| crystal | space group | system | theory | remark | result |
|---|---|---|---|---|---|
| TaVAu6 | Cmmm | - | DFT-r2SCAN | - | density 17.13 g/cm³; mean distance to the nearest neighbour 2.858 Å; lattice constant a 5.938 Å; lattice constant b 7.778 Å; lattice constant c 5.933 Å; mean distance from the Au site to its 12 nearest neighbours 2.897 Å |
| Ta5Sb4 | I4/m | - | DFT-r2SCAN | - | plasma energy 2.9 eV; root mean square Fermi speed 0.40 ×10⁶ m/s; states of both spins at Fermi level 0.42 per eV per atom; electron phonon coupling lambda 0.36; transport electron phonon coupling 0.36; phonon energy below which half of the transport coupling lies 12 meV |
| TiCu2P | I4_1/amd | - | DFT-r2SCAN | - | field gradient Vzz (Ti) -1.99 ×10²¹ V/m²; field gradient's asymmetry (Ti) 0.05; quadrupole coupling size (Ti) 11.9 MHz; highest NQR line (Ti) 2.55 MHz; field gradient Vzz (P) 2.01 ×10²¹ V/m²; field gradient's asymmetry (P) 0.03 |
| c-indium oxide | - | Hf dopant on an In site next to a Zr dopant on an In site (Hf_In–Zr_In) | DFT-HSE06 | - | binding energy (positive if they attract) (Fermi level at the host's own trapped hole's level) -0.28 eV; binding energy (positive if they attract) (Fermi level at mid-gap) -0.28 eV; binding energy (positive if they attract) (Fermi level at the conduction band's bottom) -0.28 eV; binding energy (positive if they attract) (between neutral defects) -0.28 eV |
| MnFe7(PO4)8 | Pm | - | r2SCAN+U | - | electrons per atom (filled shells, O 2p) 5.1; band centre from the valence band top (filled shells, O 2p) -3.14 eV |
| PuGa2 | P6/mmm | - | DFT-r2SCAN | - | magnetic moment 1.8 μB/atom |
| SrCaMgAs2 | Cmc2_1 | - | DFT-r2SCAN | - | static dielectric constant 15 |
| stannite Cu2ZnGeSe4 | I-42m | Al on Ge's site, in the growth that favours it most | r2SCAN with HSE06 band edges | - | formation energy with Fermi level at valence band top (charge 0) 0.69 eV; formation energy with Fermi level at valence band top (charge -1) 0.73 eV |
| bismuth tungstate (Bi2WO6) | Cmce | - | r2SCAN+U | - | magnetic moment 0.0 μB/atom |
| F-43m GaN(110) on a R3m BaTiO3(11-20) substrate | - | - | r2SCAN+rVV10 | - | work of separation 1.28 J/m²; shortest distance across 1.91 Å; interface dipole 1.43 eV |
| F-43m NiMnSb(111) on Fm-3m BaF2(111) | - | - | r2SCAN+rVV10 | this method failed a lab check: work of separation | work of separation 0.99 J/m² |
| HgGeSe | C2/m | - | r2SCAN+SOC | The undoped crystal's own electrons and holes change the coefficient by 10 μV/K or more up to 10²⁰ per cm³ at 300 K, up to 10²⁰ at 600 K and up to 10²⁰ at 900 K, and the second set's often at heavier doping and lower temperature too. Those values, of which some even have their sign reversed, hang on the overlap, and on giving electrons and holes the same relaxation time. r2SCAN can close a real gap. HSE06 gives these bands no gap | undoped Seebeck coefficient (300 K) -19 μV/K; undoped Seebeck coefficient (600 K) -31 μV/K; undoped Seebeck coefficient (900 K) -40 μV/K |
| ScInTe3 | Cmc21 | -1.5% uniaxial strain along [100] | rev-vdW-DF2 | - | calculated band gap 0.3 eV |
| dichromium boride (Cr2B) | Pnma | - | DFT-r2SCAN | - | mean interband ε2 from 800 to 2500 nm 45 |
| crystalline VWC2/a-HfO2, with 7 O/nm² at the interface | - | - | r2SCAN with HSE06 band edges | a learned potential made the glass; doubtful | hole barrier 3.453 eV |
| C12H10Cl2N2O6 | P-1 | - | r2SCAN+rVV10 | - | formation energy -0.5 eV/atom |
| Ba2MnGaTe5 | Cmc2_1 | - | r2SCAN+rVV10 | - | states at the Fermi level per eV per atom of its element (Ba 5d) 0.053; states at the Fermi level per eV per atom of its element (Mn 3d) 0.17; states at the Fermi level per eV per atom of its element (Ga 4s) 0.002; states at the Fermi level per eV per atom of its element (Ga 4p) 0.016; states at the Fermi level per eV per atom of its element (Te 5s) 0.006; states at the Fermi level per eV per atom of its element (Te 5p) 0.30 |
| chromium diboride (CrB2) | R-3m | double counting: fixed, bands: pbesol, kelvin: 600 | PBEsol+DMFT at 600 K with a fixed double counting | - | magnetic ions' share of the states at the poorer edge of the gap by DMFT, taken as 0 if there is no gap or a wide band sets it 0.00 % |
| Ag2TcBr6 | R-3 | - | r2SCAN+rVV10 | - | field gradient Vzz (Ag) 3.26 ×10²¹ V/m²; field gradient's asymmetry (Ag) 0.04; field gradient Vzz (Tc) 0.24 ×10²¹ V/m²; field gradient's asymmetry (Tc) 0.49; quadrupole coupling size (Tc) 0.761 MHz; highest NQR line (Tc) 0.124 MHz |
| K2BiWO4(PO4) | Ibca | - | r2SCAN shifted to the HSE06 gap+SOC | - | refractive index at 589 nm (along a) 1.83; refractive index at 589 nm (along b) 1.86; refractive index at 589 nm (along c) 1.83 |
| SrAg2 | Imma | (011) surface, ending in SrAg over Ag | DFT-r2SCAN | - | outer atoms move out from slab middle (Ag) -0.20 Å; outer atoms move out from slab middle (Sr) 0.00 Å |
| BaMnPF | P4/nmm | (102)-oriented surface, outermost layer MnF, subsurface Ba, from the bulk band edges | DFT-HSE06 | - | surface electron affinity 1.7 eV |
| Mn4B3 | Pnma | - | DFT-r2SCAN | - | largest spin moment within a sphere 2.66 μB; best other order less best altermagnet -34 meV per magnetic atom |
| TiVN2 | P4/mmm | - | DFT-r2SCAN | - | nearest neighbours (Ti–N) 2.10 Å; nearest neighbours (V–N) 2.10 Å |